1. praseodymium palladium silicide PrPd2Si2 (I4/mmm, #139), (101) facet, terminated by a half layer of Pr over Pd: r2SCAN tensile surface stress averaged over directions 1.2 N/m
2. CoTe6O13 (P-1): r2SCAN+U rms displacement at 298 K (Co, a) 0.089 Å, rms displacement at 298 K (Co, b) 0.083 Å, rms displacement at 298 K (Co, c) 0.084 Å, rms displacement at 298 K (Te, a) 0.087 Å, rms displacement at 298 K (Te, b) 0.087 Å, rms displacement at 298 K (Te, c) 0.087 Å
3. Sc-Hf-Fe-Rh compound ScHfFeRh (P4mm, #99): r2SCAN states at Fermi level with spin-orbit coupling 0.28 per eV per atom, cohesive energy with spin-orbit coupling 5.52 eV/atom
4. strontium cobalt iridium oxide Sr3CoIrO6 (C2/c, #15): r2SCAN+U mean field temperature 107 K, Curie Weiss temperature 77 K
5. calcium cerium selenide CaCe2Se4 (I-42d, #122): r2SCAN+rVV10 energy above hull 0.0 meV/atom, cohesive energy 5.35 eV/atom, density 5.90 g/cm³
6. manganese niobium sulfide MnNb2S4 (P-3m1, #164): HSE06 theoretical band gap 0.0 eV
7. InBa2SbSe5 (Cmc21, #36), vacant Se site, on the 4a site, fractional coordinates 0, 0.28, 0.03: r2SCAN+rVV10 with HSE06 band edges (remark: further charges may be stable; By its imaginary polar vibration the perfect crystal would distort at 0 K, and these numbers are for the undistorted form) transition level above valence band (+2/0) 0.95 eV, transition level below conduction band (+2/0) 0.52 eV
8. ZnSn0.875Si0.125As2 (I-42d), random alloy: r2SCAN+rVV10 volume 24 Å³/atom
9. hafnium zirconium oxide Hf7ZrO16 (P1, #1): r2SCAN theoretical band gap 4.8 eV
10. yttrium copper silicide Y3Cu2Si4 (C2/m, #12): r2SCAN unscreened plasma energy of free electrons 3.42 eV, least unscreened plasma energy over polarisations 2.63 eV, lowest plasmon 15.39 eV, sunlight absorbed by an opaque piece 50 %, daylight through a 10 nm film 29 %, width of hyperbolic range 0.00 eV
11. TbAl2Ge2 (P-3m1): r2SCAN electron phonon coupling lambda 0.32, three lowest branches share of lambda 38 %, superconducting temperature without 4f moments 0.00 K, superconducting temperature anisotropic without 4f moments 0.00 K, Sommerfeld coefficient with phonon enhancement 4.4 mJ/(K² mol of formula units), states of both spins at Fermi level 0.28 per eV per atom
12. Ti5MoFe4 (P4/mmm): r2SCAN net magnetic moment 0.0 μB/atom
13. vanadium molybdenum silicide V5Mo5Si6 (Amm2, #38): r2SCAN net magnetic moment 0.0 μB/atom
14. samarium copper phosphide SmCuP2 (I4/mmm, #139): r2SCAN permittivity at 633 nm (ε1) 2.1, permittivity at 633 nm (ε2) 14
15. Mg2SiO4 (Pbam), (021) surface: r2SCAN surface energy 1.3 J/m2
16. HfRb2Br5F (I4mm, #107): r2SCAN+rVV10 electron density of states mass 3.9 m_e, effective density of conduction states at 300 K 1.9e+20 per cm³, distance to the next conduction band 0.54 eV, hole mass 1.3 m_e, hole density of states mass 3.2 m_e, effective density of valence states at 300 K 1.5e+20 per cm³
17. praseodymium platinum silicide Pr2Pt3Si5 (Ibam, #72): r2SCAN absorption of a small sphere in water (400 to 700 nm) 13 μm²/μm³, absorption of a small sphere in water (700 to 1350 nm) 5.6 μm²/μm³
18. double perovskite TaAlCa2O6: r2SCAN field gradient Vzz (Ca) -2.04 ×10²¹ V/m², field gradient's asymmetry (Ca) 0.59, quadrupole coupling size (Ca) 2.01 MHz, highest NQR line (Ca) 0.416 MHz, field gradient Vzz (Al) -0.148 ×10²¹ V/m², field gradient's asymmetry (Al) 0.60
19. Fe-Pd-Cu compound Fe2Pd3Cu (P4/mmm, #123), constrained to the Fe2Pd3Au lattice: r2SCAN (remark: without LO-TO splitting) highest zone-center phonon frequency 210 cm-1
20. ZnCdSeS (P3m1, #156): r2SCAN + spin-orbit coupling (remark: The undoped crystal's own electrons and holes change the coefficient by 10 μV/K or more up to 10¹⁸ per cm³ at 900 K, and the second set's often at heavier doping and lower temperature too. Those values hang on the gap, and on giving electrons and holes the same relaxation time. r2SCAN usually makes a gap too narrow. HSE06 gives these bands a gap of 1.53 eV) undoped Seebeck coefficient (a, 600 K) -508 μV/K, undoped Seebeck coefficient (a, 900 K) -356 μV/K, undoped Seebeck coefficient (c, 600 K) -884 μV/K, undoped Seebeck coefficient (c, 900 K) -614 μV/K
21. Ga8Se5S3 (P3m1, #156): rVV10 hole mass (harmonic mean over directions) 0.184 m_e
22. strontium indium aluminum silicide Sr3InAlSi2 (Imm2, #44): r2SCAN electrons per atom (filled shells, In 5s) 1.2, band centre from the Fermi level (filled shells, In 5s) -6.17 eV, electrons per atom (filled shells, In 5p) 2.6, band centre from the Fermi level (filled shells, In 5p) -2.51 eV, electrons per atom (filled shells, Al 3p) 2.6, band centre from the Fermi level (filled shells, Al 3p) -2.73 eV
23. TcRb2Cl5F (I4mm, #107): r2SCAN+rVV10 shifted to the HSE06 gap refractive index at 589 nm (across c) 1.89, refractive index at 589 nm (along c) 1.79
24. C2HgN2Se2 (P21/c, #14), ε_[010] = -3%, uniaxial: r2SCAN+D3(BJ) (remark: doubtful) hole mass (harmonic mean over directions) 1.163 m_e